We ran r2SCAN meta-GGA on BaSr2In4O9 in R32 and found that its unit cell volume (hexagonal axes, 48 atoms) is 716.4 Å³ and its volume per atom is 14.93 Å³.